{"compound": "Al4CuIrSr2", "space_group": "Amm2, No. 38", "method": "r²SCAN", "volume-specific absorption cross-section σ_abs/V of a small sphere in H₂O (400–700 nm) [μm²/μm³]": 24, "volume-specific absorption cross-section σ_abs/V of a small sphere in H₂O (700–1350 nm) [μm²/μm³]": 6.4}
{"compound": "CuYPbS3", "space_group": "Pnma, No. 62", "method": "r2SCAN+rVV10", "shear elastic modulus [GPa]": 33, "E-modulus [GPa]": 84}
{"compound": "CsBe2PH2", "space_group": "Cmcm", "method": "r²SCAN", "volume per atom [Å³/atom]": 17.8}
{"compound": "HoRhGe2", "space_group": "Immm", "method": "r²SCAN", "ħω_p [eV]": 3.3, "Fermi velocity vF (rms) [×10⁶ m/s]": 0.57, "spin-summed density of states at the Fermi energy [per eV per atom]": 0.24, "electron-phonon interaction constant λel-ph": 0.34, "electron–phonon transport coupling constant λtr": 0.35, "energy below which phonons contribute 50% of the transport coupling constant λtr [meV]": 12}